First-principles data

AlB$_{4}$N$_{5}$ (space group No. 82), biaxial ε$_{∥}$ = +1.5%, (001) plane
functional: r²SCAN
lowest ω$_{opt}$(Γ) (< 0 if imaginary): 463.9 cm-1
directionally averaged lattice thermal conductivity κ$_{L}$ at 300 K: 141.9 W m-1 K-1
κ$_{L}$ (⊥ c, 300 K): 140.3 W m-1 K-1
lattice thermal conductivity in the c direction at 300 K: 145.2 W m-1 K-1
isotropic average of the lattice thermal conductivity tensor at 300 K in the absence of isotopic disorder: 154.1 W m-1 K-1

AlB2-type zirconium boride, ε_[1-100] = -2.4%, uniaxial
functional: PBEsol
lowest ω$_{opt}$(Γ) (< 0 if imaginary): 455.3 cm-1

CaMg$_{3}$N$_{6}$P$_{2}$ (space group No. 1)
functional: PET-OMat-S (machine-learned potential)
lowest ω$_{opt}$(Γ) (< 0 if imaginary): 190.0 cm-1

BiCdPSi (space group No. 24), ε_[010] = -1.2%, uniaxial
functional: PET-OMat-S (machine-learned potential)
lowest ω$_{opt}$(Γ) (< 0 if imaginary): 30.01 cm-1

CoNiW2As4 (space group P-3m1), on the lattice of CoNiW2P4
functional: SevenNet-l3i5 (machine-learned potential)
lowest ω$_{opt}$(Γ) (< 0 if imaginary): 90.97 cm-1

NiRu$_{2}$ (space group No. 164)
functional: PBEsol
lowest ω$_{opt}$(Γ) (< 0 if imaginary): 111.5 cm-1
ρ$_{ph}$(300 K) in the ab plane: 12.76 μΩ-cm
c-axis resistivity due to electron-phonon scattering at 300 K: 19.84 μΩ-cm
EPC constant λ: 0.671
electron mean free path at 300 K: 3.550 nm

WPdPt (space group Cmcm), +3.6% biaxial strain in the (100) plane, other dimensions held
functional: PBEsol
lowest ω$_{opt}$(Γ) (< 0 if imaginary): 70.17 cm-1

Ba$_{2}$Cl$_{2}$SiSr (space group No. 71)
functional: r2SCAN+rVV10
lowest ω$_{opt}$(Γ) (< 0 if imaginary): 63.80 cm-1